[r2SCAN+SOC] W3TeSe8 in R-3m, #166 (remark: doubtful: it includes the strain energy of another functional's geometry): energy relative to the composition-weighted average of TeSe2 and WSe2 in their R-3m forms = 163.5 meV/atom